Computed values

Compound; Symmetry; Method; net magnetic moment μ [μB/atom]
Hf3InB; Pm-3m; DFT (r2SCAN); 0.00
Cs2ZrAs2O6; P-3m1; DFT (r2SCAN); 0.00
Ba3BiBr3; Pm-3m; r2SCAN+rVV10; 0.00
Li9Rh7B4; Cmmm; DFT (r2SCAN); 0.00